Simulation summary

* Ca3Au2Sn (P4/mmm): DFT-r2SCAN Ca 3d projected DOS at the Fermi level (states/eV per Ca atom) 0.39, Au 5d projected DOS at the Fermi level (states/eV per Au atom) 0.037, Sn 5s projected DOS at the Fermi level (states/eV per Sn atom) 0.035, Sn 5p projected DOS at the Fermi level (states/eV per Sn atom) 0.38
* intermetallic Zr2CrAl3 (P6_3/mmc): r2SCAN+SOC m_L(Cr) with spins along the c direction -0.029 μ_B
* lead cadmium tin telluride (PbCdSnTe3) (Imm2), (010) surface, film 12.6 angstroms in thickness: DFT-HSE06 computed min. direct gap 0.387 eV
* yttrium indium oxide (Y3InO6) (R-3), Sn_In, Wyck. 3a, frac. coords. 0 0 0, most defect-favoring growth limit: r2SCAN with HSE06 band edges defect formation energy of the +1 charge state for E_F at the valence band edge -3.14 eV, defect formation energy of the -1 charge state for E_F at the valence band edge 6.26 eV
* orthorhombic cobalt ditelluride (Pnnm), double counting: fixed, bands: r2scan, kelvin: 600: r2SCAN+DMFT at 600 K with a fixed double counting share of the density of states projected onto magnetic ions at the poorer gap edge in dynamical mean-field theory (0 if there is no gap or a wide band sets it) 0.00 %
* intermetallic Mg3Pd4Cu (R-3m): DFT-r2SCAN Mg–Pd nearest-neighbor distance 2.62 angstrom, Pd–Cu nearest-neighbor distance 2.66 angstrom
* C23H11F5O2S2 (P-1), pressurized to 1.5 GPa: sX-LDA computed min. direct gap 1.700 eV
* barium strontium cobalt oxide (Ba3SrCo4O12) (Pmm2): r2SCAN+U mean Bader effective charge Q_B of Ba 1.64 e, mean Bader effective charge Q_B of Sr 1.69 e, mean Bader effective charge Q_B of Co 1.60 e, mean Bader effective charge Q_B of O -1.08 e
* gadolinium indium oxide (GdIn31O48) (R-3): r2SCANh (remark: the magnetic order is undecided) maximum local magnetic moment 6.87 μ_B, μ_0M 0.08 T
* intermetallic YbMg2Bi2 (P-3m1): r2SCAN+rVV10 DOS(E_F) 0.089 per eV per atom
* Y2Pt3Al9 (C2/c): DFT-r2SCAN shear modulus μ 83.5 GPa, Young's modulus E 206 GPa, lateral contraction ratio ν 0.23, ρ_calc 7.09 g/cm3, hydrostatic bulk modulus 127 GPa, universal anisotropy index A^U 0.04
* NpBr2F (R3m): r2SCAN+rVV10 energy above hull (E_hull) 0.0 meV atom⁻¹, E_coh per atom 4.91 eV/atom, ρ_calc 6.66 g/cm3, spin-orbit-corrected formation energy per atom -2.650 eV/atom